Simulation summary

Within r2SCAN, Li6Ba4TaNbN8 (No. 5) is found to have a volume of the conventional unit cell of 614.6 Å³, a number of formula units Z of 2 and a volume per atom of 15.37 Å³. Within optB88-vdW, AuCuSn2 (Imm2) is found to have a unit cell volume of 353.2 Å³, a number of atoms in the cell of 16 and a volume per atom of 22.07 Å³. cadmium gallate spinel was studied in MACE-MPA-0+D3(BJ) (machine-learned potential), where its unit cell volume equals 652.0 Å³ and its number of atoms in the cell equals 56. Within r2SCAN, CoPd5As (No. 123) is found to have a volume of the conventional unit cell (Z = 1) of 106.9 Å³ and a volume per atom of 15.27 Å³. Within r2SCAN, SnGe (No. 8) is found to have a unit-cell volume of 462.1 Å³ and a number of atoms in the cell of 16. Cu3ZnAl2 (No. 123) was studied in r²SCAN+rVV10, where its unit cell volume (6 atoms) equals 75.64 Å³. A15 V3Pt was studied in PET-OMat-S (machine-learned potential), where its unit-cell volume equals 111.3 Å³ and its number of atoms in the cell equals 8. Within r2SCAN, Mg3ScBN4 (No. 63) is found to have a conventional cell volume of 394.9 Å³ and a number of atoms in the cell of 36.